Computed values

| Compound | Symmetry | Case | Functional | Remark | Result |
|---|---|---|---|---|---|
| BaW2TeO9 | P21 | - | r²SCAN | - | mean Bader basin volume (Ba) 23.8 Å³; mean Bader basin volume (W) 9.1 Å³; mean Bader basin volume (Te) 16.8 Å³; mean Bader basin volume (O) 13.9 Å³ |
| Ba₄PBiO | I4mm, No. 107 | [100], [001] shear strain component = +2.25% | HSE06 | - | theoretical band gap 1.12 eV |
| olivine-type Ca₂SiSe₄ | - | V_{Se}, Wyckoff position 8d at (0.17, 0.54, 0.26) | r²SCAN+rVV10 with HSE06 band edges | further charges may be stable | zero phonon line (electron capture at charge +1) 2.16 eV; relaxation energy (electron capture at charge +1) 0.95 eV; mean phonon energy (electron capture at charge +1) 31 meV; lower bound on the Huang Rhys factor (electron capture at charge +1) 31.1; classical barrier to nonradiative capture (electron capture at charge +1) 0.38 eV; emission peak if radiative (electron capture at charge +1) 1.20 eV |
| rhombohedral NaRhO₂(0001) on an orthorhombic TlF(001) substrate | - | - | r²SCAN+rVV10 | - | work of separation 1.02 J/m²; shortest distance across 2.16 Å; interface dipole -1.82 eV |
| Sr₆CaZr(BO₃)₆ | R3̄, No. 148 | Ho_{Ca}, optimal growth conditions for forming the defect | r²SCAN with HSE06 band edges | further charges may be stable | formation energy with Fermi level at valence band top (charge +1) -3.79 eV; formation energy with Fermi level at valence band top (charge 0) 0.78 eV |
| Y₅Ga₂Bi | I4/mcm, No. 140 | - | r²SCAN | - | absorption of a small sphere in water (400 to 700 nm) 19 μm²/μm³; absorption of a small sphere in water (700 to 1350 nm) 5.9 μm²/μm³ |
| PbSnO₃ | R3̄c, No. 167 | - | r²SCAN+rVV10 | - | onset of strong absorption (10 per μm) 3.679 eV; reflectance at 589 nm 17.83 %; refractive index at 589 nm 2.462; extinction coefficient at 589 nm 0.000; refractive index at 193 nm 2.464; extinction coefficient at 193 nm 1.594 |
| molybdenite (MoS₂) | P6₃/mmc, No. 194 | mobile electrons | HSE06 with spin–orbit coupling | - | Seebeck coefficient at 300 K (doping 1e+18 per cm³) -588 μV/K; Seebeck coefficient at 300 K (doping 1e+19 per cm³) -390 μV/K; Seebeck coefficient at 300 K (doping 1e+20 per cm³) -198 μV/K; Seebeck coefficient at 300 K (doping 1e+21 per cm³) -67 μV/K |
| rhombohedral La₂NiMnO₆ | R3̄, No. 148 | - | r²SCAN+U | - | electrons per atom (filled shells, La 5d) 1.1; band centre from the valence band top (filled shells, La 5d) -3.10 eV; electrons per atom (filled shells, La 4f) 0.2; band centre from the valence band top (filled shells, La 4f) -2.20 eV; electrons per atom (filled shells, Ni 3d) 8.1; band centre from the valence band top (filled shells, Ni 3d) -2.93 eV |
| La₂MgPd₄Si₃ | P4̄m2, No. 115 | - | r²SCAN | - | bulk modulus 115 GPa |
| KPbF₃ | Pmmn, No. 59 | - | EV93 | doubtful | hole mass (harmonic mean over directions) 2.658 m_e |
| body-centered cubic K(100) on a cubic Sr₃SnO(100) substrate, lattice match 2 | - | - | r²SCAN+rVV10 | - | work of separation 0.606 J/m²; shortest distance across 3.40 Å; contact potential -1.04 eV |
| Tl3Pu2HfS6 | C2/m | - | r²SCAN+rVV10 | - | sizes of spin moments (with spin-orbit coupling, Pu) 4.70 μB; net spin moment (with spin-orbit coupling) 10.62 μB per formula unit |
| Fr4NpO5 | I4 | - | r²SCAN+rVV10 | - | sizes of spin moments (with spin-orbit coupling, Np) 0.89 μB |
| Sc₃Ni₂Ga₃ | P6̄2m, No. 189 | - | r²SCAN | - | absorption of a small sphere in water (400 to 700 nm) 17 μm²/μm³; absorption of a small sphere in water (700 to 1350 nm) 4.3 μm²/μm³ |
| Li₃MnO₃ | P4₂/mnm, No. 136 | - | Boltzmann equation in r²SCAN | without scattering by spins | ratio of the lattice thermal conductivity in r2SCAN at 300 K in the best direction to that in the worst 1.24; lattice thermal conductivity in r2SCAN at 300 K in the worst direction 3.81 W/(m K); mean lattice thermal conductivity at 300 K by the Boltzmann equation in r2SCAN 4.42 W/(m K) |
| Ni₄BC | P3̄m1, No. 164 | superlattice, 2/2 stacking | r²SCAN | - | density 7.814 g/cm³; mean distance to the nearest neighbour 1.958 Å; lattice constant a 2.641 Å; lattice constant c 18.13 Å; mean distance from B to its 6 nearest neighbours 1.995 Å; mean distance from C to its 6 nearest neighbours 1.923 Å |
| Mg₂PdCu₂ | R3̄m, No. 166 | - | r²SCAN | - | states at the Fermi level 0.26 per eV per atom |
| Ta₇Pd₆ | R3̄m, No. 166 | - | LDA | - | density of states within about 0.4 eV of the Fermi level 0.902 states/eV per atom |
| Ti₃W | Pm3̄n, No. 223 | - | LDA | - | density of states within about 0.2 eV of the Fermi level 1.775 states/eV per atom |
| BaNi2Si2O7 | I4/mmm | - | r²SCAN | not the ground state | density 5.904 g/cm³; mean distance to the nearest neighbour 1.927 Å; lattice constant a 3.899 Å; lattice constant c 15.64 Å; mean distance from the Si site to its 6 nearest neighbours 1.881 Å |
| InIrSe₃ | C2/m, No. 12 | calculated at 300 K | r²SCAN | - | cubic forces at classical thermal displacements percent of harmonic 15; four phonon percent of heat carrying phonons scattering 6; tunnelling percent of conductivity 1 |
| SrCo₅P₃ | Cmcm, No. 63 | - | r²SCAN | - | energy of formation -0.60 eV per atom |
| Na₂Cr₂SbS₆ | C2/m, No. 12 | - | r²SCAN | - | electron mass (at 7° from a) 1.6 m_e; electron mass (along b) 1.9 m_e; electron mass (at 7° from the normal to the ab plane) 2.7 m_e |